Q: What does r2SCAN+U give for K5CaNi6O12 (space group P1)?
A: The density ρ is 3.72 g cm⁻³ and the energy relative to competing phases is 54 meV/atom.

Task: estimate the DFT-r2SCAN result for TaNbMo14 (space group Cmmm).
Answer: calculated band-gap energy 0.00 eV